First-principles data

With r²SCAN+rVV10, we obtain for triclinic C8H16BaN4O9S2 (space group P-1, no. 2) a volume of 9.8 Å³/atom. Calculations on Hf6Al2N (space group Fm-3m) with PBEsol + SOC yield a phonon energy below which half of the resistivity at 77 K lies of 12 meV.